r2SCAN with HSE06 band edges predicts that interstitial H in BiSc(BO3)2 (R-3) (in the growth that favours it most) has a charge-state +1 formation energy (E_F at the VB maximum) of -1.30 eV and a charge-state -1 formation energy (E_F at the VB maximum) of 5.03 eV.
GGA-PBEsol gives a (110) slab of cubic strontium hexafluorogermanate (SrGeF6) (Fm-3m) (11.9 Å thick layer) a surface EA of 3.3 eV.
r2SCAN+rVV10 predicts that AuSnTe4 (P2/m) has a ratio of absorption cross-section to particle volume for a small sphere suspended in water at wavelengths of 400 to 700 nm of 14 μm²/μm³ and a ratio of absorption cross-section to particle volume for a small sphere suspended in water at wavelengths of 700 to 1350 nm of 6.2 μm²/μm³.
r2SCAN+U gives monoclinic As2FeO7Zn (P2_1/c) a magnetization M of 0.0 μB/atom.
r2SCAN+rVV10 predicts that C3H8S2 (P21/c) has a 2p-projected electron count per C site in the occupied bands of 3.4, an occupied C 2p band centre relative to the VBM of -5.53 eV, a 1s-projected electron count per H site in the occupied bands of 0.6, an occupied H 1s band centre relative to the VBM of -5.71 eV, a 3p-projected electron count per S site in the occupied bands of 4.2 and an occupied S 3p band centre relative to the VBM of -2.69 eV.
r²SCAN gives orthorhombic Ga2Na2S6Si (Fdd2) an E_hull of 0.0 meV atom⁻¹, an atomisation energy per atom of 3.81 eV per atom and a crystallographic density D_x of 2.64 g/cc. Experimentally, it has a density of 2.662 g/cm³ (orthorhombic, calculated from X-ray cell).
r2SCAN with spin–orbit coupling gives monoclinic LaP3Si (P2_1/c) (remark: The undoped crystal's own electrons and holes change the coefficient by 10 μV/K or more up to 10¹⁸ per cm³ at 900 K, and the second set's often at heavier doping and lower temperature too. Those values hang on the gap, and on giving electrons and holes the same relaxation time. r2SCAN usually makes a gap too narrow. HSE06 gives these bands a gap of 1.27 eV) a thermopower S (undoped, best-conducting direction, 600 K) of 170 μV K⁻¹, an intrinsic S at T = 600 K along the principal axis with the second-largest σ of -390 μV K⁻¹, an intrinsic S at T = 900 K along the principal axis with the second-largest σ of -212 μV K⁻¹, a 600 K undoped thermopower along the axis of third-highest σ of -733 μV K⁻¹ and a 900 K undoped thermopower along the axis of third-highest σ of -471 μV K⁻¹.
r2SCAN with HSE06 band edges gives a Na vacancy in orthorhombic H6Mg2Na2Ni (Pnma) (equilibrated with the material's decomposition phases, lattice site 4c (0.33, 0.25, 0.56)) a charge-state 0 formation energy (E_F at the VB maximum) of 1.74 eV and a charge-state -1 formation energy (E_F at the VB maximum) of 1.83 eV.
r2SCAN+rVV10 gives the (211) tetragonal AuCs2H2I surface (P4/mmm) a surface energy γ of 0.3 J/m².
r²SCAN predicts that orthorhombic NiPd (Cmcm) has a Ni local moment of 0.95 μB and a Pd local moment of 0.24 μB.
GGA-PBEsol predicts that trigonal CdO6SnTe (P312) (at the lattice parameters of CdGeTeO6) has a min. optical phonon freq. at Γ (imag. as negative) of 91.53 cm⁻¹.
r2SCAN+rVV10 predicts that anglesite (lead sulfate) has an average volume per atom of 13 Å^3/atom.
r2SCAN+DMFT at 600 K with a fixed double counting, paramagnetic gives Zr2NiGe2 (C2/m) a charge gap of the paramagnetic DMFT solution of 0.0 eV, a mass enhancement m*/m from DFT+DMFT of 1.07, a DMFT Sommerfeld coefficient per mole of formula units of 7.9 mJ/(mol K²), a largest equal-time local moment ⟨m_z²⟩^(1/2) from dynamical mean-field theory (DMFT) of 0.99 μB and a largest long-time local moment (z component, paramagnetic DMFT) of 0.05 μB.
r²SCAN predicts that hexagonal GeNb3Si2Ti3 (P-62m) has a calculated band gap E_g of 0.0 eV.
r²SCAN gives hexagonal AuLa3S7Si (P6_3) a bulk modulus K of 68 GPa.
GGA-PBEsol predicts that orthorhombic AgS3SnTl (Cmcm) (+1.6% equibiaxial strain in (001)) has an average volume per atom of 23 Å^3/atom.
r2SCAN+rVV10 gives Sc2IBr3 (C2/m) a magnetization M of 0.0 μB/atom.
r²SCAN gives orthorhombic Co3Zr2 (Immm) a DOS at E_F of 0.90 per eV per atom.
r²SCAN gives tetragonal NbNi2Ru (P4/mmm) an imaginary part of the interband dielectric function at 0.5 eV of 34, an imaginary part of the interband dielectric function at 0.75 eV of 35, an imaginary part of the interband dielectric function at 1 eV of 41, an imaginary part of the interband dielectric function at 1.25 eV of 53, an imaginary part of the interband dielectric function at 1.5 eV of 72 and an imaginary part of the interband dielectric function at 2 eV of 48.
r2SCAN with HSE06 band edges gives O on the F site in tetragonal yttrium oxyfluoride (remark: further charges may be stable) a (-/0) charge transition level above the VBM of 1.40 eV and a (-/0) charge transition level below the CBM of 5.24 eV.
r²SCAN gives tetragonal IrMn4V5 (P4/mmm) an imaginary part of the interband dielectric function at 0.5 eV of 71, an imaginary part of the interband dielectric function at 0.75 eV of 41, an imaginary part of the interband dielectric function at 1 eV of 27, an imaginary part of the interband dielectric function at 1.25 eV of 25, an imaginary part of the interband dielectric function at 1.5 eV of 25 and an imaginary part of the interband dielectric function at 2 eV of 20.
a dielectric-dependent hybrid with spin–orbit coupling predicts that KTaO3/Ba0.5Ca0.5TiO3 on SrTiO3(001) has a VBO (KTaO3 − Ba0.5Ca0.5TiO3) of -0.436 eV, a calculated bandgap of KTaO3 of 3.85 eV and a calculated bandgap of Ba0.5Ca0.5TiO3 of 3.39 eV.
r²SCAN predicts that monoclinic C3Ge3Ta2Y4 (C2/c) has an Y 4d projected DOS at the Fermi level (states/eV per Y atom) of 0.44, a Ta 5d projected DOS at the Fermi level (states/eV per Ta atom) of 0.58, a Ge 4s projected DOS at the Fermi level (states/eV per Ge atom) of 0.012, a Ge 4p projected DOS at the Fermi level (states/eV per Ge atom) of 0.15 and a C 2p projected DOS at the Fermi level (states/eV per C atom) of 0.082.
r2SCAN with HSE06 band edges predicts that Cd vacancy in CdZn4Se4S (Imm2) (remark: further charges may be stable) has a (2-/-) charge transition level above the VBM of 1.02 eV and a (2-/-) charge transition level below the CBM of 1.28 eV.